## Y2SiO4(CO3) in P-1, #2, p-type carriers
r2SCAN+SOC results
remark: The holes are so heavy that they may hop rather than move in bands, which the calculation assumes
peak relaxation-time-normalized power factor at 300 K: 9.2 ×10¹⁰ W/(m K² s)
peak relaxation-time-normalized power factor at 600 K: 8.7 ×10¹⁰ W/(m K² s)
peak relaxation-time-normalized power factor at 900 K: 7.9 ×10¹⁰ W/(m K² s)